According to r2SCAN+D3(BJ), cesium monoxide (space group R-3m) has a ΔE_f of -1.19 eV atom⁻¹. In the lab, Cs2O (hexagonal, R-3m) shows a formation enthalpy of -346 kJ/mol (298 K).

At the DFT-r2SCAN level, HfTi2Fe3 (space group P4/mmm) shows a magnetization M of 0.00 μB/atom.

At the r2SCAN + SOC level, SrAu2SnSe4 (space group I222) (remark: The undoped crystal's own electrons and holes change the coefficient by 10 μV/K or more up to 10¹⁸ per cm³ at 900 K, and the second set's often at heavier doping and lower temperature too. Those values hang on the gap, and on giving electrons and holes the same relaxation time. r2SCAN usually makes a gap too narrow. HSE06 gives these bands a gap of 1.28 eV) shows a σ_a/τ (undoped, 600 K) of 0.00055 ×10¹⁸ per Ω m s, a σ_a/τ (undoped, 900 K) of 0.018 ×10¹⁸ per Ω m s, a σ_bb/τ at zero doping and T = 600 K of 0.00057 ×10¹⁸ per Ω m s, a σ_bb/τ at zero doping and T = 900 K of 0.020 ×10¹⁸ per Ω m s, an intrinsic σ/τ along c at 600 K of 0.00072 ×10¹⁸ per Ω m s and an intrinsic σ/τ along c at 900 K of 0.029 ×10¹⁸ per Ω m s.

According to r2SCAN+rVV10, ZrMgBa2Se5 (space group Cmc2_1) (300 K) has a median group speed of heat-carrying modes in the direction of best heat conduction of 1.3 km/s and a median relaxation time τ of the heat carriers in the direction of maximum thermal conductivity of 5.6 ps.